crystal, symmetry, theory, remark, result
trigonal NaSiO(OH)3, #163, r2SCAN+rVV10, -, unit cell volume (Z = 4) 342.7 Å³
PdPt4Ni3, P4mm, PBEsol, -, unit cell volume 106.6 Å³; number of formula units Z 1
MgTaCu4, F-43m, PBEsol, -, unit cell volume 324.0 Å³; number of atoms in the cell 24
tetragonal FeCo15Ni4, #123, r2SCAN, -, unit cell volume (20 atoms) 215.6 Å³
Heusler Ni2MnIn, -, HSE06+D3, D3 may have made this false, unit cell volume (16 atoms) 219.5 Å³
Ni5V2O8F4, P-1, r2SCAN+rVV10, -, unit cell volume 206.2 Å³; number of formula units Z 1
tetragonal ordered Cd0.8Zn0.2Se0.2Te0.8, #119, PBEsol+D3(BJ), -, unit cell volume (20 atoms) 611.2 Å³; volume per atom 30.56 Å³
monoclinic Pb6S5Te, #10, HSE06, -, unit cell volume (Z = 1) 334.1 Å³
cubic mercury(II) telluride (HgTe), #216, r2SCAN, -, unit cell volume (Z = 4) 284.7 Å³; volume per atom 35.59 Å³
hexagonal Hg3AsSe4I, #186, PBEsol, -, unit cell volume (18 atoms) 514.0 Å³
trigonal Cr7O12, #149, r2SCAN+U, -, unit cell volume 181.3 Å³; number of formula units Z 1; volume per atom 9.540 Å³
tetragonal Sr2AgSn5, #107, r2SCAN, -, unit cell volume 476.6 Å³; number of atoms in the cell 16
tetragonal Na2Cd2AsP, #115, PET-MAD-S 1.6 (machine-learned potential), -, unit cell volume 134.0 Å³; number of formula units Z 1
V-phase Sc2AlSi2, -, r2SCAN, -, unit cell volume 173.1 Å³; number of formula units Z 2
CaMg2PAs, P3m1, vdW-DF3-opt1, -, unit cell volume 110.1 Å³; number of atoms in the cell 5
monoclinic In2Al2N3As, #8, LDA, -, unit cell volume (Z = 2) 243.6 Å³